{"formula": "ZnBiAs", "sg": "P1, no. 1", "xc": "Meep, on r2SCAN", "wire-grid extinction ratio at 193 nm [dB]": 10.6, "wire-grid transmittance at 193 nm [%]": 27}
{"formula": "LuBiCl6", "sg": "R3, no. 146", "case": "gap: HSE06, wavelength: 193, period: 100, width: 30, height: 150", "xc": "Meep, on PBEsol with the gap of HSE06", "wire-grid extinction ratio at 193 nm [dB]": 43.2, "wire-grid transmittance at 193 nm [%]": 27}